First-principles data

r2SCAN meta-GGA run on IrAl2In2Ba5O13Cl (P63/mmc) finished: V_zz(In) = 0.73 ×10²¹ V/m², quadrupole asymmetry parameter for indium = 0.00, magnitude of C_Q(In) = 13.7 MHz, highest In NQR frequency = 2.28 MHz, V_zz(Al) = -1.59 ×10²¹ V/m², quadrupole asymmetry parameter for aluminum = 0.00
r2SCAN meta-GGA run on In4Nb2C5(0001) slab (R-3m) finished: E_surf = 0.32 J m⁻²